Crystal; Theory; Remark; Result
NiAl(110)/Al2O3(0001) (corundum type) interface; r2SCAN+rVV10; this method failed a lab check: a work of adhesion's change between two substrates; "interfacial work of separation 1.44 J/m²; adhesion energy W_ad (capped at twice the metal's surface energy) 1.44 J/m²; contact angle 106 °"
Fm-3m Pb(100) on Fm-3m NdS(100); r2SCAN+rVV10; -; "interfacial work of separation 0.844 J/m²; d_min (film–substrate) 3.33 Å; contact potential across the interface 1.40 eV"
P63mc PbI2(0001) [4H polytype] on R-3m RbLuS2(0001); r2SCAN+rVV10; -; "interfacial work of separation 0.213 J/m²; d_min (film–substrate) 3.65 Å; interface dipole potential step ΔV 2.08 eV"
I4122 CdAs2(100) on F-43m GaAs(111)A, fit 2; r2SCAN+rVV10; -; "interfacial work of separation 1.08 J/m²; d_min (film–substrate) 2.46 Å; interface dipole potential step ΔV -0.736 eV"
P6/mmm MgB2(0001)/P-3m1 Mg3Sb2(0001) interface; r2SCAN+rVV10; this method failed a lab check: work of separation; interfacial work of separation 1.82 J/m²
Fm-3m Ar(110)/F-43m ZnS(110) interface; r2SCAN+rVV10; -; "interfacial work of separation 0.176 J/m²; d_min (film–substrate) 3.21 Å; interface dipole potential step ΔV -0.416 eV"
Pmmm KAuO2(001)/I4/mcm KInTe2(110) interface; r2SCAN+rVV10; -; "interfacial work of separation 0.63 J/m²; d_min (film–substrate) 2.62 Å; interface dipole potential step ΔV -1.74 eV"
Pnma SrNbO3(010)/Cmcm YGe3(010) interface; r2SCAN+rVV10; -; "interfacial work of separation 3.06 J/m²; d_min (film–substrate) 2.35 Å; contact potential across the interface -0.855 eV"
Fm-3m MnS(100)/I4/mmm Ca4P2O(001) interface; r2SCAN+rVV10; -; "interfacial work of separation 0.77 J/m²; d_min (film–substrate) 2.45 Å; interface dipole potential step ΔV 0.96 eV"
F-43m BP(110)/Pm-3m CsPbCl3(110) interface; r2SCAN+rVV10; -; "interfacial work of separation 0.617 J/m²; d_min (film–substrate) 1.94 Å; interface dipole potential step ΔV 0.817 eV"
Fm-3m BaF2(111)/R-3m Sb2Te3(0001) interface, fit 2; r2SCAN+rVV10; -; "interfacial work of separation 0.220 J/m²; d_min (film–substrate) 3.19 Å; interface dipole potential step ΔV -0.107 eV"
R-3m MoB2(10-11)/P4/nmm ZrSiS(001) interface; r2SCAN+rVV10; -; "interfacial work of separation 2.02 J/m²; d_min (film–substrate) 1.91 Å; contact potential across the interface -0.35 eV"